{"compound": "IrReSi4", "space_group": "Cmce, no. 64", "method": "a learned potential, quasi-harmonic to first order, on a structure that the potential relaxed and DFT didn't", "mean linear thermal expansion at 300 K by a learned potential [10⁻⁶/K]": 7.4, "mean linear thermal expansion from 300 to 1000 K by a learned potential [10⁻⁶/K]": 8.2, "mean Grüneisen parameter at 300 K by a learned potential": 1.69, "thermal pressure coefficient at 300 K by a learned potential [MPa/K]": 4.19, "thermal expansion along a at 300 K by a learned potential [10⁻⁶/K]": 8.3, "thermal expansion along b at 300 K by a learned potential [10⁻⁶/K]": 6.9}